Calculated properties

- a-Si0.45La0.32Y0.12Al0.11O1.725: r2SCAN (remark: a learned potential made the glass) formation energy per atom -3.341 eV per atom
- a-Si0.72Y0.28O1.86: r2SCAN (remark: a learned potential made the glass) formation energy per atom -3.148 eV per atom
- a-Si0.2Sb0.08Te0.72: r2SCAN+D3 (remark: a learned potential made the glass) formation energy per atom 0.025 eV per atom
- a-Ge0.3Si0.1Se0.114S0.486: r2SCAN+D3 (remark: a learned potential made the glass) formation energy per atom -0.340 eV per atom
- amorphous Ge23S67.8Te9.2: r2SCAN+D3 (remark: a learned potential made the glass) formation energy per atom -0.168 eV per atom
- amorphous Si93La7 oxynitride with 15% N: r2SCAN (remark: a learned potential made the glass) formation energy per atom -2.614 eV per atom
- a-Si0.61Al0.31Sc0.08O1.805: r2SCAN (remark: a learned potential made the glass) formation energy per atom -3.010 eV per atom